Cobalt replacing tantalum (Co_Ta) in aluminium tantalate (space group C2/m) (in the growth that favours it most) was studied in r²SCAN with HSE06 band edges, where its formation energy with Fermi level in mid gap equals 2.18 eV.
La2CuPN (space group P2_1/m) was studied in r²SCAN, where its absorption of a small sphere in water (400 to 700 nm) equals 13 μm²/μm³ and its absorption of a small sphere in water (700 to 1350 nm) equals 8.5 μm²/μm³.
monolayer PtSe2 stacked on monolayer WTeS was studied in r²SCAN+rVV10, where its binding energy equals 16.23 meV/Å², its spacing equals 3.373 Å and its interface dipole equals -0.012 eV.
A 2D form of copper(II) carbodiimide (space group Cmcm) (1 layer) was studied in r²SCAN, where its density of states within about 0.4 eV of the Fermi level equals 0.315 states/eV per atom.
Within r²SCAN + SOC, VFe3Pt12 (space group P4/mmm) is found to have an orbital moments (spins along c, V) of 0.099 μB and an orbital moments (spins along a, V) of 0.075 μB.
Hf3GeN2 (space group P63/mmc) was studied in r²SCAN, where its colour CIELAB (L*) equals 86, its colour CIELAB (a*) equals -1, its colour CIELAB (b*) equals 3 and its colour CIELAB (C*) equals 3.
Within HSE, Pt8Zn2Ge (space group C2/m) is found to have a calculated band gap of 0.00 eV.
Within r²SCAN+rVV10, Tl2PbHfTe4 (space group C2/c) is found to have a formation energy of -0.64 eV per atom.
Ca2Zn(BO3)2 (space group C2/m) was studied in r²SCAN, where its density equals 3.81 g/cm³.
Sr2Rh3CuSn4 (space group P-4m2) was studied in r²SCAN, where its plasma frequency equals 4.25 eV, its rms Fermi velocity equals 5.31 ×10⁵ m/s, its resistivity times mean free path equals 15.0 ×10⁻¹⁶ Ω m², its lowest plasma frequency equals 2.72 eV, its highest plasma frequency equals 4.83 eV and its resistivity times mean free path along best axis equals 11.7 ×10⁻¹⁶ Ω m².
Within r²SCAN with HSE06 band edges, Si on P's site in IrPTe (space group Pbca) (in the growth that favours it most) is found to have a formation energy with Fermi level at valence band top (charge 0) of 1.20 eV and a formation energy with Fermi level at valence band top (charge -1) of 1.21 eV.
Osmium replacing titanium (Os_Ti) in amorphous O0.6667Ti0.3333 (mean over sites) was studied in HSE (remark: this method missed its lab check; a learned potential made the glass), where its vertical level above valence band (charge +2 to +1) equals 2.94 eV, its vertical level below conduction band (charge +2 to +1) equals 1.30 eV, its vertical level above valence band (charge +1 to +2) equals 0.79 eV, its vertical level below conduction band (charge +1 to +2) equals 3.45 eV, its vertical level above valence band (charge +1 to 0) equals 3.45 eV and its vertical level below conduction band (charge +1 to 0) equals 0.80 eV.